## Cs₂U₃Po₂O₁₄ in P1̄, triclinic
r2SCAN meta-GGA results
volume: 19.1 Å³/atom

## La₆InSe₅ in C2/m, monoclinic
r2SCAN+rVV10 results
band centre from the Fermi level (filled shells, In 5p): -0.89 eV
electrons per atom (filled shells, Se 4p): 4.5
band centre from the Fermi level (filled shells, Se 4p): -4.26 eV

## LiNi2O4 in Fd-3m
r2SCAN meta-GGA results
remark: the magnetic order is undecided
magnetic moment: 0.00 μB/atom

## SrCa₃Ir₂Ag₂N₂ in Pmma, orthorhombic
PET-MAD-S 1.6 (machine-learned potential) results
volume: 20.5 Å³/atom

## BaAgBiSe₃ in P2₁/m, monoclinic
HSE06 hybrid DFT results
electronic permittivity: 8.38
refractive index: 2.90
birefringence: 0.444
reflectance below the gap: 0.237
electronic polarisability: 29.1 Å³ per formula unit

## Mn13Co2 in C2/m
DFT (PBEsol) results
remark: doubtful
density of states within about 0.4 eV of the Fermi level: 1.303 states/eV per atom
spin polarisation near the Fermi level: 11.95 %
largest spin moment on one atom: 1.398 μB

## Li₄HfZrO₆ in C2, monoclinic
HSE06 hybrid DFT results
volume: 10.1 Å³/atom

## TlTcH₂Br₈ in C2/m, monoclinic
r2SCAN+rVV10 shifted to the HSE06 gap results
refractive index at long wavelengths: 2.99
electronic permittivity: 8.92
refractive index at 589 nm: 2.10
birefringence at long wavelengths: 1.963
birefringence at 589 nm: 1.422
onset of direct absorption at 1 per μm: 1.05 eV

## TiCuGa in Imma, orthorhombic
r2SCAN meta-GGA results
formation energy: -0.38 eV/atom

## film of NiSi₂ (110) on Ca₃BiN (110)
r2SCAN+rVV10 results
shortest distance across: 2.63 Å

## cadmium telluride in Pmmn, orthorhombic
r2SCAN+rVV10 results
mean Bader basin volume (Cd): 24.4 Å³
mean Bader basin volume (Te): 44.2 Å³

## YCu₃Te₃ in R3̄, rhombohedral
r2SCAN+rVV10 results
density: 6.70 g/cm³
energy above competing phases: 45 meV/atom
cohesive energy: 4.05 eV/atom
measured: YCu3Te3 (trigonal, P-3): density 6.3 g/cm³ (X-ray)

## (110)-oriented TeSe surface in I4/mmm, tetragonal, outermost layer TeSe, subsurface TeSe
r2SCAN+rVV10 results
work function: 4.85 eV

## FrS₂AtO₈ in C2/m, monoclinic
r2SCAN meta-GGA results
energy above hull: 0.0 meV/atom
density: 4.38 g/cm³
formation energy with spin-orbit coupling: -1.356 eV/atom

## (100)-oriented PbCl2-type barium bromide chloride surface, outermost layer Cl, subsurface Br, from the bulk band edges
r2SCAN+rVV10 results
surface electron affinity: 2.80 eV

## Gd₀.₅Y₀.₅AlO₃ in Pnma, orthorhombic, disordered solid solution
r2SCAN meta-GGA results
mean sizes of spin moments in atomic spheres (Gd): 6.86 μB

## BaCaSn in Pnma, orthorhombic
DFT (PBEsol) results
volume: 36.6 Å³/atom

## BiCoTeO₆ in P3̄1c, trigonal, absolute temperature 300 K
r2SCAN+U results
lattice thermal conductivity: 8.1 W/(m K)
isotopically pure lattice thermal conductivity: 8.2 W/(m K)
lattice thermal conductivity in 100 nm grains: 5.8 W/(m K)
lattice thermal diffusivity: 3.3 mm²/s
isochoric heat capacity: 2.46 MJ/(m³ K)
heat capacity weighted anharmonic linewidth percent of frequency: 0.86

## Zr₂Mn₃Ni₄ in C2/m, monoclinic
r2SCAN meta-GGA results
states at the Fermi level per eV per atom of its element (Zr 4d): 0.86
states at the Fermi level per eV per atom of its element (Mn 3d): 0.57
states at the Fermi level per eV per atom of its element (Ni 3d): 0.44

## HfGa₃ in I4/mmm, tetragonal
r2SCAN meta-GGA results
colour CIELAB (L*): 83
colour CIELAB (a*): -1
colour CIELAB (b*): -1
colour CIELAB (C*): 1

## Y₂Pd₃Ga₄Al in P4̄m2, tetragonal, V_Ga⁰ defect (site 1 of 3), calculated in a cell of 30 atoms
r2SCAN meta-GGA results
density of states within about 0.4 eV of the Fermi level: 0.441 states/eV per atom

## C₄H₆Ag₂Mo₄N₆O₁₃ in P1̄, triclinic
r2SCAN+rVV10 results
shear modulus: 15.7 GPa
Young's modulus: 41.4 GPa
Poisson ratio: 0.32
density: 3.95 g/cm³
hydrostatic bulk modulus: 32.2 GPa
universal anisotropy index: 4.5

## MgBe₂Te₃ in Cmc2₁, orthorhombic, temperature: 300
HSE06 hybrid DFT results
lattice thermal conductivity along c at 300 K by the Boltzmann equation in HSE06: 19.06 W/(m K)

## CaMg₂TeO₆ in R3, rhombohedral
HSE06 hybrid DFT results
calculated least direct gap: 5.27 eV
calculated band gap with spin-orbit coupling: 5.00 eV
calculated least direct gap with spin-orbit coupling: 5.26 eV